Computed values

At the PET-MAD-S 1.6+D3(BJ) (machine-learned potential) level, As3 Ga1 In3 P1 (space group Cm) shows a cell volume V of 415.4 Å³ and a number of atoms in the cell of 16.

According to r2SCAN+U, Ag3 Cu1 F6 (space group P2$_{1}$/c) has a cell volume V (20 atoms) of 268.2 Å³.

At the r2SCAN+D3(BJ) level, P1 S3 Zn1 (space group C2/m) shows a cell volume V of 391.4 Å³ and a number of formula units Z of 4.

At the PBE level, anatase (titanium dioxide) shows a cell volume V of 140.5 Å³ and a number of formula units Z of 4.

At the r2SCAN level, Al2WCN2 (space group P3m1) shows a cell volume V (Z = 4) of 252.0 Å³.

At the LAK level, Re2S2TeSe (space group Imm2) shows a cell volume V (24 atoms) of 508.2 Å³.

At the r2SCAN+rVV10 level, Si1 Sn2 Te6 (space group P6$_{3}$/mcm) shows a cell volume V of 622.6 Å³, a number of atoms in the cell of 18 and a volume per atom of 34.59 Å³.

According to r2SCAN+rVV10, Au3 Ba2 Bi4 Pd1 (space group P$\bar{4}$m2) has a cell volume V (Z = 1) of 279.6 Å³.

According to PBE, N2 Sc1 Ti1 (space group R$\bar{3}$m) has a cell volume V (hexagonal axes, 12 atoms) of 124.8 Å³ and a volume per atom of 10.40 Å³.

According to r2SCAN, Al1 B6 Mg1 (space group Cmce) has a cell volume V (Z = 8) of 620.2 Å³.

According to HSE06, delafossite cuprous aluminate (space group R$\bar{3}$m) has a cell volume V (hexagonal axes, Z = 3) of 119.5 Å³.

According to PET-OMAD-S (machine-learned potential), CdZnSeTe (space group R3m) has a cell volume V (hexagonal axes) of 336.4 Å³ and a number of formula units Z of 3.

According to HSE06, Cd2Zn2Se3Te (space group C2) has a cell volume V of 437.0 Å³ and a number of atoms in the cell of 16.

At the rVV10+SOC level, LaRuIrAs2 (space group I-4m2) shows a cell volume V of 201.8 Å³ and a number of atoms in the cell of 10.

According to SevenNet-0 (machine-learned potential), Co2 Pt7 (space group P$\bar{3}$1m) has a cell volume V of 133.3 Å³, a number of atoms in the cell of 9 and a volume per atom of 14.81 Å³.

According to r2SCAN, B2 C2 La3 N2 (space group C2/m) has a cell volume V (18 atoms) of 286.2 Å³ and a volume per atom of 15.90 Å³.

At the r2SCAN+D3(BJ)-ATM level, Hf1 Pd6 Zn1 (space group P4/mmm) shows a cell volume V of 120.6 Å³ and a number of formula units Z of 1.

At the r2SCAN level, C2 Nb2 Ti1 (space group Fddd) shows a cell volume V (80 atoms) of 1023 Å³.

At the r2SCAN level, In1 Li2 Pb1 (space group Fm$\bar{3}$m) shows a cell volume V (16 atoms) of 330.6 Å³.

According to MS-B86bl, Pb4 Sr1 Y1 (space group I$\bar{4}$m2) has a cell volume V (12 atoms) of 404.7 Å³.

At the HSE06 level, C1 Nb1 Si1 Zr1 (space group P$\bar{6}$m2) shows a cell volume V of 117.9 Å³ and a number of atoms in the cell of 8.

According to PBEsol, Ba2YBiO6 (space group R-3) has a cell volume V (hexagonal axes) of 468.6 Å³, a number of atoms in the cell of 30 and a volume per atom of 15.62 Å³.

At the MACE-MPA-0 (machine-learned potential) level, Cd1 Se1 Te2 Zn2 (space group Imm2) shows a cell volume V of 358.3 Å³ and a number of formula units Z of 2.

According to rigid-ion Morse (force field), BST50 (BaSrTi$_{2}$O$_{6}$) (space group Pmm2) (remark: doubtful) has a cell volume V of 124.5 Å³ and a number of atoms in the cell of 10.

According to PET-OMat-S (machine-learned potential), Al5 Co2 Mn1 (space group I4/mmm) has a cell volume V (Z = 2) of 209.9 Å³.

At the PBE+D4 level, InGaTe2 (space group R3m) shows a cell volume V (hexagonal axes) of 386.0 Å³ and a number of atoms in the cell of 12.

At the r2SCAN level, potassium dichloroiodate (KICl$_{2}$) (space group R$\bar{3}$m) shows a cell volume V (hexagonal axes, Z = 3) of 391.0 Å³.

At the HSE06 level, Ca1 Cd1 Mg2 Se1 Te3 (space group P1) shows a cell volume V (Z = 2) of 445.3 Å³.

According to HSEsol, Ba5Al16S29 (space group P1) has a cell volume V (Z = 1) of 1129 Å³ and a volume per atom of 22.58 Å³.

At the r2SCAN level, CuPdPt2O6 (space group Cmmm) shows a cell volume V of 222.0 Å³, a number of formula units Z of 2 and a volume per atom of 11.10 Å³.

At the HSE06 level, Hg2Zn3Se4Te (space group R3m) shows a cell volume V (hexagonal axes, 30 atoms) of 804.2 Å³ and a volume per atom of 26.81 Å³.

At the SCAN level, tetragonal cerium dicarbide shows a cell volume V (6 atoms) of 91.08 Å³ and a volume per atom of 15.18 Å³.